DFT results

Compound	Symmetry	Functional	Remark	Result	observed
BaNd<sub>2</sub>CoS<sub>5</sub>	I4/mcm, tetragonal	r2SCAN	4f levels left out	energy above hull 5 meV/atom; density 5.10 g/cm³; net moment without 4f moments 0.00 μB per formula unit	-
Cs<sub>2</sub>K<sub>5</sub>O<sub>2</sub>Br<sub>3</sub>	I4/mmm, tetragonal	r2SCAN+rVV10	-	energy above hull 0.0 meV/atom; cohesive energy 2.99 eV/atom; density 3.23 g/cm³	-
Rb<sub>3</sub>NaZn<sub>2</sub>H<sub>8</sub>	P-3m1, trigonal	r2SCAN	-	energy above hull 1 meV/atom; cohesive energy 2.08 eV/atom; density 2.92 g/cm³	-
CsMn<sub>3</sub>O<sub>6</sub>	C2/m, monoclinic	r2SCAN+U	-	energy above hull 0.0 meV/atom; density 4.21 g/cm³	-
KYPaS4	Imma	r2SCAN+rVV10	-	energy above hull 111 meV/atom; cohesive energy 5.47 eV/atom; density 3.92 g/cm³; formation energy with spin-orbit coupling -1.976 eV/atom	-
Fr<sub>2</sub>HCl	R-3m, rhombohedral	r2SCAN+rVV10	-	energy above hull 30 meV/atom; density 5.21 g/cm³; formation energy with spin-orbit coupling -1.219 eV/atom	-
RaLaFeO<sub>4</sub>	I4mm, tetragonal	r2SCAN+U	-	energy above hull 46 meV/atom; density 7.42 g/cm³; formation energy with spin-orbit coupling -2.779 eV/atom	-
C<sub>9</sub>H<sub>12</sub>ClCuN<sub>5</sub>O<sub>6</sub>	P-1, triclinic	r2SCAN+rVV10	-	energy above hull 378 meV/atom; cohesive energy 4.51 eV/atom; density 1.90 g/cm³	-
TlV<sub>3</sub>O<sub>8</sub>	P2<sub>1</sub>/m, monoclinic	r2SCAN	-	energy above hull 0.0 meV/atom; cohesive energy 5.57 eV/atom; density 4.92 g/cm³; formation energy with spin-orbit coupling -2.321 eV/atom	-
Sr2CoMoO6	P-1	r2SCAN+U	-	energy above hull 0.0 meV/atom; density 5.71 g/cm³	-
Ba8BiSb3Br4	R-3m	r2SCAN+rVV10	-	energy above hull 34 meV/atom; cohesive energy 3.94 eV/atom; density 4.95 g/cm³; formation energy with spin-orbit coupling -1.768 eV/atom	-
C<sub>12</sub>H<sub>18</sub>MoN<sub>6</sub>O<sub>3</sub>	R-3, rhombohedral	r2SCAN+rVV10	-	energy above hull 179 meV/atom; cohesive energy 4.72 eV/atom; density 1.85 g/cm³	-
Cu<sub>2</sub>HfTeSeS	C2/m, monoclinic	r2SCAN	-	energy above hull 60 meV/atom; cohesive energy 4.47 eV/atom; density 6.69 g/cm³; formation energy with spin-orbit coupling -0.811 eV/atom	-
NaLiCoBr4	I-4	r2SCAN+U+rVV10	-	energy above hull 65 meV/atom; density 3.37 g/cm³	-
SnAtCl	Pnma, orthorhombic	r2SCAN+rVV10	-	energy above hull 0.0 meV/atom; density 6.12 g/cm³; formation energy with spin-orbit coupling -0.748 eV/atom	-
K<sub>2</sub>TcI<sub>2</sub>Br<sub>4</sub>	C2/m, monoclinic	r2SCAN+rVV10	-	energy above hull 10 meV/atom; cohesive energy 3.06 eV/atom; density 4.16 g/cm³; formation energy with spin-orbit coupling -1.132 eV/atom	-
Rb<sub>2</sub>K<sub>3</sub>AuP<sub>2</sub>	P6<sub>3</sub>/mmc, hexagonal	r2SCAN+rVV10	-	energy above hull 0.0 meV/atom; cohesive energy 2.39 eV/atom; density 3.42 g/cm³; formation energy with spin-orbit coupling -0.479 eV/atom	-
ZnGeP	C2/m, monoclinic	r2SCAN	-	energy above hull 72 meV/atom; cohesive energy 3.05 eV/atom; density 4.80 g/cm³	-
CsLiHfS3	Cmcm	r2SCAN	-	energy above hull 14 meV/atom; cohesive energy 4.65 eV/atom; density 4.73 g/cm³; formation energy with spin-orbit coupling -1.738 eV/atom	-
CsPd<sub>2</sub>S<sub>3</sub>	R-3m, rhombohedral	r2SCAN+rVV10	-	energy above hull 6 meV/atom; cohesive energy 3.90 eV/atom; density 4.93 g/cm³	-
KSmP<sub>2</sub>S<sub>6</sub>	P2<sub>1</sub>, monoclinic	r2SCAN	4f levels left out	energy above hull 0.0 meV/atom; density 3.01 g/cm³	-
SrUSn<sub>2</sub>S<sub>6</sub>	R3, rhombohedral	r2SCAN+rVV10	-	energy above hull 165 meV/atom; cohesive energy 4.49 eV/atom; density 4.71 g/cm³; formation energy with spin-orbit coupling -1.171 eV/atom	-
ZnGa<sub>3</sub>ON<sub>3</sub>	P1, triclinic	r2SCAN	-	energy above hull 58 meV/atom; cohesive energy 4.25 eV/atom; density 5.98 g/cm³	-
C<sub>12</sub>H<sub>18</sub>Cl<sub>2</sub>N<sub>2</sub>O<sub>2</sub>	P-1, triclinic	r2SCAN+rVV10	-	energy above hull 183 meV/atom; cohesive energy 4.52 eV/atom; density 1.45 g/cm³	-
CoPt<sub>3</sub>O<sub>6</sub>	Cmmm, orthorhombic	r2SCAN+U	-	energy above hull 0.0 meV/atom; density 11 g/cm³; formation energy with spin-orbit coupling -0.885 eV/atom	-
Ca<sub>4</sub>Te<sub>3</sub>S	P2/c, monoclinic	r2SCAN+rVV10	-	energy above hull 45 meV/atom; cohesive energy 4.45 eV/atom; density 4.03 g/cm³; formation energy with spin-orbit coupling -2.015 eV/atom	-
KLiBe<sub>2</sub>F<sub>6</sub>	C2/c, monoclinic	r2SCAN	-	energy above hull 14 meV/atom; cohesive energy 4.90 eV/atom; density 2.67 g/cm³	-
Sr<sub>2</sub>MgBr<sub>6</sub>	P2<sub>1</sub>/c, monoclinic	r2SCAN+rVV10	-	energy above hull 0.0 meV/atom; cohesive energy 3.81 eV/atom; density 4.26 g/cm³	-
Cs<sub>2</sub>CaThS<sub>4</sub>	P2/m, monoclinic	r2SCAN+rVV10	-	energy above hull 0.0 meV/atom; cohesive energy 4.88 eV/atom; density 4.53 g/cm³; formation energy with spin-orbit coupling -2.081 eV/atom	-
CdThBr6	R-3	r2SCAN+rVV10	-	energy above hull 68 meV/atom; cohesive energy 3.63 eV/atom; density 5.28 g/cm³; formation energy with spin-orbit coupling -1.558 eV/atom	-
tantala	Cmcm, orthorhombic	r2SCAN	-	energy above hull 79 meV/atom; cohesive energy 7.31 eV/atom; density 7.47 g/cm³; formation energy with spin-orbit coupling -3.007 eV/atom	Ta2O5 (orthorhombic): density 8 g/cm³; Ta2O5 (phase not stated): cohesive energy 7.16 eV per atom (atomization enthalpy at 298 K, from measured heats, thermochemical cycle); Ta2O5 (β, orthorhombic): formation enthalpy -2047.3 kJ/mol, or -3.0313 eV/atom
CsHgIrF6	P312	r2SCAN	-	energy above hull 55 meV/atom; cohesive energy 3.44 eV/atom; density 5.61 g/cm³; formation energy with spin-orbit coupling -1.945 eV/atom	-